Task: estimate the r2SCAN+D4 result for YCuTe2 in P21/m.
Answer: smallest principal value of the conduction-band effective mass tensor 0.35 m_0, largest principal value of the conduction-band effective mass tensor 1.06 m_0, m*_DOS,e 1.08 m_0, interband spacing to the next-higher band at the electron band edge 0.00 eV, smallest splitting between the lowest and next conduction bands near the conduction band minimum 0.00 eV and effective hole mass mh* along the direction of smallest mass 0.21 m_0